Computed values

amorphous silicon lanthanum aluminum oxynitride (La/(Si+La+Al) = 0.36, Al/(Si+La+Al) = 0.13, N/(N+O) = 0.21) was studied in hybrid DFT (HSE06) (remark: a learned potential made the glass), where its calculated bandgap energy with band tails included equals 4.444 eV.

amorphous Si67Y33 oxynitride with 29% N was studied in DFT (r2SCAN) (remark: a learned potential made the glass), where its calculated bandgap energy with band tails included equals 3.574 eV.

Within hybrid DFT (HSE06), amorphous Si0.78Al0.22O1.89 (remark: a learned potential made the glass) is found to have a calculated bandgap energy with band tails included of 6.301 eV.

amorphous silicon magnesium oxynitride (Mg/(Si+Mg) = 0.07, N/(N+O) = 0.24) was studied in hybrid DFT (HSE06) (remark: a learned potential made the glass), where its calculated bandgap energy with band tails included equals 4.880 eV.

Within DFT (r2SCAN), amorphous La54Si39Ta7 oxynitride with 14% N (remark: a learned potential made the glass) is found to have a calculated bandgap energy with band tails included of 3.714 eV.

amorphous silicon aluminum lanthanum tantalum oxynitride (Al/(Si+Al+La+Ta) = 0.31, La/(Si+Al+La+Ta) = 0.25, Ta/(Si+Al+La+Ta) = 0.08, N/(N+O) = 0.18) was studied in hybrid DFT (HSE06) (remark: a learned potential made the glass), where its calculated bandgap energy with band tails included equals 4.449 eV.

melt-quenched amorphous Si–Al–O (19.2 at.% Si, 17 at.% Al and 63.8 at.% O) was studied in hybrid DFT (HSE06) (remark: a learned potential made the glass), where its calculated bandgap energy with band tails included equals 5.736 eV.

amorphous silicon yttrium oxynitride (Y/(Si+Y) = 0.4, N/(N+O) = 0.38) was studied in hybrid DFT (HSE06) (remark: a learned potential made the glass), where its calculated bandgap energy with band tails included equals 4.362 eV.

amorphous silicon lanthanum magnesium oxynitride (La/(Si+La+Mg) = 0.11, Mg/(Si+La+Mg) = 0.07, N/(N+O) = 0.26) was studied in hybrid DFT (HSE06) (remark: a learned potential made the glass), where its calculated bandgap energy with band tails included equals 4.741 eV.